First-principles data

In2TeO6 [Pnnm]
functional: r2SCAN
modulus of elasticity in shear: 50.9 GPa
Young's modulus (Y): 134 GPa
Poisson's ratio: 0.32
mass density: 6.27 g/cm3
bulk modulus: 108 GPa
universal anisotropy index A^U: 1.1

La$_3$Ni$_3$Si$_7$ [Amm2, orthorhombic]
functional: r2SCAN
perceptual lightness L*: 78
a* (CIELAB colour): 1
CIE 1976 b* coordinate: 3
CIE 1976 a,b chroma: 3

Cs$_4$CmO$_4$ [C2/m, monoclinic]
functional: r2SCAN+rVV10
electron m* at 18° relative to the a–b plane normal: 5.7 m_e
effective electron mass in the b direction: 17 m_e
electron effective mass at 18° from the a axis: 34 m_e

MoCoIr$_2$ [Amm2, orthorhombic]
functional: r2SCAN
maximum local spin magnetic moment μ$_{spin}$ within a sphere: 1.66 Bohr magnetons
E(best non-AM order) − E(best AM order): -111 meV per magnetic atom

GaAl$_2$N$_3$ [Cm, monoclinic]
functional: r2SCAN
net magnetic moment μ: 0.0 μB/atom

Sr$_4$Ru$_6$O$_{18}$Cl [I23, cubic]
functional: r2SCAN
logarithmic derivative of the magnetic moment with respect to volume: 0.28
bulk modulus: 90.9 GPa

LaP$_5$O$_{14}$ (lanthanum pentaphosphate) [P1, triclinic]
functional: HSE06
calculated energy gap: 7.5 eV

Sr$_{10}$Al$_4$Si$_6$O [Immm, orthorhombic]
functional: r2SCAN
remark: has imaginary modes; without LO-TO splitting
highest optical phonon frequency at Γ: 385 cm^-1

Ti$_8$Si$_2$C$_3$N [Cm, monoclinic], shear strain of +4.5% between the [001] and [010] directions
functional: r2SCAN+rVV10
DOS near E$_F$ (about ±0.4 eV): 0.438 states/eV per atom
strain energy E$_s$: 12.22 meV/atom
shear stress σ$_s$: 6.983 GPa

Sc4HfN4 [R-3m]
functional: r2SCAN
ΔE$_f$: -1.9 eV atom⁻¹

Cd2Zn3 [P-3m1], on the lattice of Au2Zn3
functional: HSE06
DOS near E$_F$ (about ±0.2 eV): 0.171 states/eV per atom

YNiBi$_2$ [P4/nmm, tetragonal]
functional: r2SCAN
absorption cross section per unit volume of a small sphere in water from 400 to 700 nm: 19 μm²/μm³
absorption cross section per unit volume of a small sphere in water from 700 to 1350 nm: 6.3 μm²/μm³

Y$_3$Mg$_2$Ir$_3$Zn [Amm2, orthorhombic]
functional: r2SCAN
average net Bader charge per Y atom: 1.66 e
average net Bader charge per Mg atom: 1.48 e
average net Bader charge per Ir atom: -2.64 e
average net Bader charge per Zn atom: -0.02 e

Sc6Ge2SbTe3 [C2/m]
functional: r2SCAN
ΔE$_f$: -1.2 eV atom⁻¹

CsBPO$_4$F [P2$_1$3, cubic]
functional: HSEsol
ΔE$_f$: -2.7 eV atom⁻¹

Sr$_2$In [P$\bar{6}$2m, hexagonal]
functional: WC
softest optical mode frequency at q = 0 (negative if unstable): 40.23 cm^-1

Ba$_4$Mg(CN$_2$)$_4$F$_2$ [P2$_1$/c, monoclinic]
functional: r2SCAN
n(F 2p) per atom summed over filled states: 5.8
fluorine 2p band centre (filled states only, valence band top at zero): -3.85 eV

Ga2Al2GeO8 [C2/m]
functional: r2SCAN
K$_0$: 181 GPa

Fm-3m Ir(100) on Fm-3m NiO(100)
functional: r2SCAN+rVV10 with HSE06 band edges
remark: this method failed a lab check: a barrier's change between two metals on one substrate
n-type SBH: 2.81 eV
p-type SBH: 1.82 eV

NbRu$_5$Si$_4$(110) slab [P4/mmm, tetragonal], t$_{film}$ = 4.1 Å
functional: optB88-vdW
WF: 5.0 eV

Ti$_2$Co$_5$SiB$_2$ [P4/mbm, tetragonal]
functional: r2SCAN
atomic volume: 10 Å^3/atom

La7RhPt4 [Cm]
functional: r2SCAN
modulus of elasticity in shear: 15.7 GPa
Young's modulus (Y): 43.2 GPa
Poisson's ratio: 0.38
mass density: 8.76 g/cm3
bulk modulus: 57.4 GPa
universal anisotropy index A^U: 1.6

AgGa$_2$AsSe$_2$ [I$\bar{4}$m2, tetragonal]
functional: r2SCAN+rVV10
phonon free energy at 50 K: 27 meV/atom
phonon free energy at 100 K: 21 meV/atom
phonon free energy at 200 K: -2 meV/atom
phonon free energy at 298 K: -36 meV/atom
phonon free energy at 600 K: -185 meV/atom
phonon free energy at 1000 K: -442 meV/atom

PtAuF$_6$ [P$\bar{1}$, triclinic]
functional: r2SCAN
valence band effective density of states N$_v$ at 300 K: 5.7e+20 per cm³
spacing between the uppermost valence band and the next one of like spin: 0.00 eV
energy separation between the spin-up and spin-down valence-band maxima: 0.15 eV

InSbSe3 [Pnma]
functional: r2SCAN+rVV10
atomic volume: 27 Å^3/atom

MgCoMn$_3$O$_8$ [C2/m, monoclinic]
functional: r2SCAN+U
nearest-neighbour Mn–O distance: 1.89 Å
nearest-neighbour Co–O distance: 1.92 Å
nearest-neighbour Mg–O distance: 2.08 Å

Sr$_2$Y$_2$Cu$_2$O$_7$ [Ima2, orthorhombic]
functional: r2SCAN
calculated direct gap E$_g$^dir: 1.16 eV

Hf0.233Ti0.767S3 [P21/m], random alloy
functional: r2SCAN+rVV10
⟨d$_{NN}$(Hf–S)⟩: 2.60 Å
⟨d$_{NN}$(Ti–S)⟩: 2.53 Å

indium antimonide-I, P = 3 GPa
functional: B1WC
calculated energy gap: 0.7 eV
experimental value: InSb (sphalerite, F-43m) at ambient pressure: band gap 0.18 eV (at Γ)

Cs$_2$CdGeTe$_2$Se$_2$ [C2/c, monoclinic], temperature: 300
functional: Boltzmann equation in PET-MAD, on a structure that the potential relaxed and DFT didn't
mean relative phonon linewidth at 300 K (BTE, machine-learning potential): 9.66 %

CaNd$_3$Sc$_4$Te$_8$ [R3m, rhombohedral]
functional: r2SCAN
remark: 4f moments left out
net magnetic moment μ: 0.0 μB/atom

HfZrNi2Cu2Al2 [P-4m2]
functional: r2SCAN
electric field gradient V$_{zz}$ at Cu: 0.31 ×10²¹ V/m²
asymmetry parameter of the electric field gradient at Cu: 0.89
Cu NQCC (absolute value): 1.67 MHz
highest pure quadrupole resonance frequency of copper: 0.940 MHz